Computed values

| Formula | Symmetry | Functional | Result |
|---|---|---|---|
| MnSnP2O8 | P2_1/m, #11 | r2SCAN+U | unit cell volume (24 atoms) 296.6 Å³ |
| HfTe | I41md | LAK | unit cell volume 193.1 Å³; number of atoms in the cell 8 |